Calculated properties

| Formula | Symmetry | Theory | Result |
|---|---|---|---|
| wurtzite GaAs | P6$_{3}$mc, hexagonal | GGA-PBEsol | volume of the conventional unit cell (4 atoms) 92.07 Å³ |
| As8 Hf4 O27 | P2$_{1}$, monoclinic | r²SCAN | unit-cell volume (78 atoms) 1231 Å³ |
| N3 Ta2 Ti1 | P$\bar{6}$m2, hexagonal | DFT-LDA | conventional cell volume (6 atoms) 60.37 Å³ |
| C1 Ca1 F1 K1 O3 | P$\bar{6}$m2, hexagonal | GGA-PBEsol | volume of the conventional unit cell 98.55 Å³; number of atoms in the cell 7 |
| Bi3 O7 V1 | P$\bar{1}$, triclinic | r²SCAN | conventional cell volume 687.7 Å³; number of atoms in the cell 44 |
| Ba3W2O9 | R-3m | r²SCAN | cell volume (hexagonal axes, 42 atoms) 596.8 Å³ |
| Ga1 La1 Zn1 | Imm2, orthorhombic | N12 | unit cell volume (12 atoms) 261.1 Å³ |
| B4 Ta1 V1 | Immm, orthorhombic | GGA-PBE | cell volume (12 atoms) 103.3 Å³ |
| Ag1 Bi1 Hf1 O6 Ti1 | R3, rhombohedral | r²SCAN | cell volume V (hexagonal axes, Z = 3) 382.2 Å³; volume per atom 12.74 Å³ |
| C2 Nb2 Zr1 | Immm, orthorhombic | HSE | unit-cell volume 139.4 Å³; number of formula units Z 2 |
| B1 K3 P2 | C2/c, monoclinic | r2SCAN+rVV10 | unit cell volume 679.7 Å³; number of atoms in the cell 24 |
| Pd6 Y1 Zn1 | P4/mmm, tetragonal | r²SCAN | unit cell volume (Z = 1) 127.2 Å³ |
| HfSnO4 | P-421m | SevenNet-0 (machine-learned potential) | volume of the conventional unit cell 152.4 Å³; number of formula units Z 2 |
| HgSb2 | P-3m1 | HSE | unit cell volume 89.39 Å³; number of formula units Z 1 |
| C2 Hf1 Pb2 V3 | P3m1, trigonal | r²SCAN | cell volume 121.8 Å³; number of atoms in the cell 8 |
| N1 Nb1 Ta1 | P4/nmm, tetragonal | r²SCAN | unit cell volume 78.57 Å³; number of atoms in the cell 6 |
| Ge2 Li4 S4 Te3 Zn1 | C2, monoclinic | r2SCAN+rVV10 | conventional cell volume (Z = 2) 656.3 Å³ |
| rock-salt TiN | Fm-3m | optB88-vdW | unit cell volume 76.51 Å³; number of formula units Z 4 |
| Ge1 Pt4 Te5 | R$\bar{3}$m, rhombohedral | PET-OMat-S (machine-learned potential) | volume of the conventional unit cell (hexagonal axes) 676.2 Å³; number of atoms in the cell 30 |
| S8 Sn1 V1 W2 | Imm2, orthorhombic | HSE06+D3(BJ) | unit cell volume (Z = 2) 426.9 Å³ |
| Co1 Cr1 N2 | P$\bar{4}$m2, tetragonal | r²SCAN | volume of the conventional unit cell (Z = 1) 41.28 Å³; volume per atom 10.32 Å³ |
| Ga1 K2 Nb1 O5 | P6$_{3}$/mmc, hexagonal | r²SCAN | cell volume V (36 atoms) 541.4 Å³ |
| C$_{12}$H$_{10}$CuN$_{2}$O$_{8}$ | P$\bar{1}$, triclinic | r2SCAN+rVV10 | volume of the unit cell (66 atoms) 586.7 Å³; volume per atom 8.890 Å³ |
| Co4 Ga1 Hf3 | P4/mmm, tetragonal | PET-OMat-S (machine-learned potential) | volume of the unit cell (8 atoms) 118.8 Å³ |
| Fe6CoNi3 | P4mm | MEAM (force field) | conventional cell volume 115.4 Å³; number of atoms in the cell 10; volume per atom 11.54 Å³ |
| H1 Na1 S1 | R3m, rhombohedral | r2SCAN+D4 | cell volume V (hexagonal axes, 9 atoms) 150.3 Å³ |
| RbNaPtF6 | P312 | SevenNet-0 (machine-learned potential) | volume of the unit cell (Z = 1) 173.3 Å³; volume per atom 19.26 Å³ |
| Cu2 Mg1 Rh1 | I4/mmm, tetragonal | HSE | conventional cell volume 109.2 Å³; number of formula units Z 2 |
| Be1 Ge1 S3 | R3m, rhombohedral | PBE+D3(BJ) | volume of the conventional unit cell (hexagonal axes) 278.6 Å³; number of formula units Z 3; volume per atom 18.58 Å³ |
| Cd1 Hf3 N4 | Pm$\bar{3}$m, cubic | r²SCAN | conventional cell volume 95.68 Å³; number of atoms in the cell 8 |
| Cu7 Sn1 | Fm$\bar{3}$m, cubic | GFN1-xTB (tight binding) | conventional cell volume (Z = 4) 448.2 Å³; volume per atom 14.01 Å³ |
| Co1 O3 Tc1 | R32, rhombohedral | r²SCAN | cell volume (hexagonal axes) 318.0 Å³; number of atoms in the cell 30; volume per atom 10.60 Å³ |